Calculated properties

MgPd4Ag3 (space group I4/mmm) by r²SCAN -> energy above hull 19 meV/atom, cohesive energy 3.59 eV/atom, states at Fermi level 0.33 per eV per atom, unenhanced Sommerfeld coefficient 6.16 mJ/(mol K²), density 10.1 g/cm³
Cu₂Sn (space group Fd3̄m) by r²SCAN -> energy above hull 109 meV/atom, cohesive energy 3.57 eV/atom, states at Fermi level 0.32 per eV per atom, unenhanced Sommerfeld coefficient 2.28 mJ/(mol K²), density 8.87 g/cm³, formation energy with spin-orbit coupling 0.113 eV/atom
Cr3N2 (space group C2/m) by r²SCAN -> energy above hull 265 meV/atom, cohesive energy 4.43 eV/atom, states at Fermi level 0.40 per eV per atom, unenhanced Sommerfeld coefficient 4.65 mJ/(mol K²), density 6.31 g/cm³
Y₃Ni₂Si₃ (space group Cmcm) by r²SCAN -> energy above hull 11 meV/atom, cohesive energy 5.31 eV/atom, states at Fermi level 0.31 per eV per atom, unenhanced Sommerfeld coefficient 5.84 mJ/(mol K²), density 5.34 g/cm³
Er₂CoAl₃ (space group P6₃/mmc) by r²SCAN -> energy above hull 0.0 meV/atom, states at Fermi level 0.47 per eV per atom, unenhanced Sommerfeld coefficient 6.60 mJ/(mol K²), density 7.18 g/cm³, net moment without 4f moments 0.00 μB per formula unit
La2Pd3Al9 (space group Cmcm) by r²SCAN -> energy above hull 21 meV/atom, cohesive energy 4.45 eV/atom, states at Fermi level 0.41 per eV per atom, unenhanced Sommerfeld coefficient 13.6 mJ/(mol K²), density 5.55 g/cm³
BaCu₂ (space group I4₁/amd) by r²SCAN -> energy above hull 44 meV/atom, cohesive energy 3.26 eV/atom, states at Fermi level 0.46 per eV per atom, unenhanced Sommerfeld coefficient 3.24 mJ/(mol K²), density 6.00 g/cm³
ordered TiGa₁.₅Al₀.₅ (space group Cmmm) by r²SCAN -> energy above hull 5 meV/atom, cohesive energy 4.06 eV/atom, states at Fermi level 0.36 per eV per atom, unenhanced Sommerfeld coefficient 2.52 mJ/(mol K²), density 5.96 g/cm³